formula & space group & case & method & remark & result & experiment \\
\hline
GaSc2O4 & P21/c & - & DFT (r2SCAN) & - & density 4.12 g/cm³; energy above competing phases 80 meV/atom; cohesive energy 6.36 eV/atom & - \\
half-Heusler SnPtZr & - & - & r2SCAN+rVV10 & - & magnetic moment 0.00 μB per atom & - \\
Pt2MgLi & Fm-3m & element: Mg & r2SCAN, with a core hole & - & mean Mg 2p3/2 binding energy with a core hole 47.91 eV; range of the Mg 2p3/2 binding energies over the sites 0.00 eV & - \\
Dy2O3 & Ia-3 & interstitial Mo, in the growth that favours it most & r2SCAN with HSE06 band edges & further charges may be stable & formation energy with Fermi level in mid gap 3.38 eV & - \\
cubic sodium chlorate & - & - & vdW-DF3-opt2 & - & bulk modulus 31 GPa & bulk modulus 25.89 GPa (cubic, 298 K, adiabatic, from single-crystal constants, resonance) \\
NbVFe2 & P4/mmm & - & DFT (r2SCAN) & - & nearest neighbours (V–Fe) 2.52 Å; nearest neighbours (Nb–Fe) 2.70 Å & - \\
Pbcn FeAl3Si2(100) on Fm-3m NbN(100) & - & - & r2SCAN+rVV10 & - & work of separation 1.83 J/m²; shortest distance across 1.92 Å; contact potential 1.62 eV & - \\
Mo3In17AsO36 & P1 & - & hybrid DFT (HSE06) & - & theoretical band gap 2.41 eV & - \\